Computed values

Crystal & Space group & Case & Method & Remark & Mean dopant–neighbour distance over the 7 closest atoms [angstrom] \\
\hline
Ca$_2$SnO$_4$ & Pbam & Te substituting for Ca (TeCa), site fraction 1/8 & hybrid DFT (HSE06) & doubtful: the result may have an error that comes from the set-up or the analysis & 2.625 \\